compound & symmetry & case & theory & frequency below which phonons contribute 50% of κL in 100 nm grains [cm⁻¹] & frequency below which phonons contribute 90% of κL in 100 nm grains [cm⁻¹] \\
\hline
AuSiAs & C2 & temperature: 600 K & r2SCAN & 58 & 99 \\